According to r2SCAN, Cs₂ZnF₄ (I4/mmm) has a crystal density of 5.12 g/cm3, a formation energy with respect to competing phases of -1 meV per atom and a cohesive energy (E_coh) of 3.75 eV per atom.